Computed values

At the r2SCAN level, KAg₂PS₄ (I-42m) shows a volume of the unit cell of 362.5 Å³ and a number of formula units Z of 2.

According to CHGNet 0.3.0 (machine-learned potential), ordered Hf₀.₂₅Zr₀.₇₅O₂ (I-42m) has a volume of the unit cell of 279.3 Å³ and a number of atoms in the cell of 24.

At the r2SCAN level, B2 FeSi shows a volume of the unit cell (2 atoms) of 20.31 Å³.

According to MACE-MPA-0+D3(BJ) (machine-learned potential), CuBiS2 (Fdd2) (remark: doubtful: it relaxed to a cell whose proportions differ from the given one's by over 8%) has a volume of the unit cell of 662.2 Å³ and a number of formula units Z of 8.